{"formula": "BN", "sg": "Fmm2", "xc": "vdW-DF3-opt2", "cell volume V [Å³]": 71.25, "number of atoms in the cell": 8}
{"formula": "HgBe2S2Se", "sg": "R3m", "xc": "PBEsol", "cell volume V (hexagonal axes, Z = 3) [Å³]": 327.8, "volume per atom [Å³]": 18.21}
{"formula": "molybdenum (Mo)", "sg": "Im-3m", "xc": "PBEsol", "cell volume V (2 atoms) [Å³]": 30.71, "volume per atom [Å³]": 15.35}
{"formula": "bismuth copper oxyselenide (BiCuOSe)", "sg": "P4/nmm", "xc": "r2SCAN", "cell volume V (Z = 2) [Å³]": 138.6}
{"formula": "CsRbCdI4", "sg": "P2_1/m", "xc": "r2SCAN+rVV10", "cell volume V [Å³]": 645.4, "number of atoms in the cell": 14, "volume per atom [Å³]": 46.10}
{"formula": "Ge2B2O7", "sg": "C2/m", "xc": "r2SCAN", "cell volume V [Å³]": 186.3, "number of atoms in the cell": 22}
{"formula": "RbInO2", "sg": "R-3m", "xc": "r2SCAN", "cell volume V (hexagonal axes, 12 atoms) [Å³]": 186.1}
{"formula": "WMoS4", "sg": "P-6m2", "xc": "LDA", "cell volume V [Å³]": 101.1, "number of formula units Z": 1}
{"formula": "TaNbTe4Se4", "sg": "P2", "xc": "PBEsol", "cell volume V [Å³]": 253.8, "number of atoms in the cell": 10}
{"formula": "Cs2TlIrCl6", "sg": "Fm-3m", "xc": "vdW-DF3-opt2", "cell volume V [Å³]": 1196, "number of atoms in the cell": 40, "volume per atom [Å³]": 29.90}
{"formula": "SrHg2Ga2", "sg": "I4/mmm", "xc": "PBEsol", "cell volume V (Z = 2) [Å³]": 234.1, "volume per atom [Å³]": 23.41}
{"formula": "hexagonal Sb4GeTe7", "xc": "rev-vdW-DF2", "cell volume V (Z = 1) [Å³]": 380.6}
{"formula": "ScZrZn2", "sg": "P4/mmm", "xc": "PBEsol", "cell volume V [Å³]": 71.41, "number of atoms in the cell": 4}
{"formula": "CsCuThSe3", "sg": "P2_1/m", "xc": "r2SCAN", "cell volume V [Å³]": 389.8, "number of atoms in the cell": 12}
{"formula": "alpha′-FeCo", "xc": "r2SCAN", "cell volume V (Z = 1) [Å³]": 22.86, "volume per atom [Å³]": 11.43}
{"formula": "Rb2TiWN4", "sg": "I-4", "xc": "HISS+SOC", "cell volume V [Å³]": 293.3, "number of atoms in the cell": 16}
{"formula": "L21 Pd2HfAl", "xc": "r2SCAN", "cell volume V [Å³]": 260.5, "number of atoms in the cell": 16}
{"formula": "LaCuSi", "sg": "P6_3/mmc", "xc": "PBEsol", "cell volume V [Å³]": 124.4, "number of atoms in the cell": 6, "volume per atom [Å³]": 20.74}
{"formula": "NbPd2Al", "sg": "P6_3/mmc", "xc": "r2SCAN", "cell volume V (8 atoms) [Å³]": 128.9}
{"formula": "KAlTe2", "sg": "I-42d", "xc": "r2SCAN", "cell volume V [Å³]": 581.8, "number of formula units Z": 4}
{"formula": "Ti3GeC2", "sg": "P63/mmc", "xc": "r2SCAN", "cell volume V (Z = 2) [Å³]": 147.2}
{"formula": "silver(I) tetrafluoroborate (AgBF4)", "sg": "Cmcm", "xc": "LDA", "cell volume V (Z = 4) [Å³]": 293.2}
{"formula": "KNa5Sb2", "sg": "P3m1", "xc": "LDA", "cell volume V [Å³]": 236.4, "number of formula units Z": 1}
{"formula": "AgAlGeO4", "sg": "I-4", "xc": "r2SCAN", "cell volume V (14 atoms) [Å³]": 200.2}
{"formula": "NaAlS2", "sg": "R-3m", "xc": "PBEsol", "cell volume V (hexagonal axes) [Å³]": 212.8, "number of formula units Z": 3}
{"formula": "Cr2PSe6", "sg": "P-31m", "xc": "r2SCAN+rVV10", "cell volume V (Z = 1) [Å³]": 187.7, "volume per atom [Å³]": 20.86}
{"formula": "AuGeSb", "sg": "P3m1", "xc": "PBEsol", "cell volume V [Å³]": 64.34, "number of atoms in the cell": 3}
{"formula": "potassium aluminate (KAlO2)", "sg": "Pna2_1", "xc": "PBE", "cell volume V [Å³]": 241.1, "number of atoms in the cell": 16}
{"formula": "HgZn5S6", "sg": "P3m1", "xc": "PBEsol", "cell volume V [Å³]": 241.7, "number of formula units Z": 1}
{"formula": "MgYLa2O", "sg": "P4/mmm", "xc": "MACE-MPA-0 (machine-learned potential)", "cell volume V (Z = 1) [Å³]": 127.7}
{"formula": "Nb6GaGe", "sg": "Pm-3", "xc": "MACE-MPA-0 (machine-learned potential)", "cell volume V (8 atoms) [Å³]": 137.7}
{"formula": "FePdSnGeS4", "sg": "Pc", "xc": "r2SCAN+rVV10", "cell volume V (80 atoms) [Å³]": 1415}